Compound  Symmetry  Case  Method  Remark  Result
Ni₃Pd₂(011̄2) surface  #166  outermost layer Pd, subsurface Ni  r2SCAN  -  surface energy per unit area 1.6 J/m2
Ti₆AgAu  #200  1/1 superlattice  HSE12  -  computed E_gap 0.0 eV
SmB₆O₈[B(OH)₃](OH)₅  #2  -  HSE06  4f levels left out  computed E_gap 7.8 eV
Li2Pt2As  C2/c  -  r2SCAN  -  atomic volume 17 A^3/atom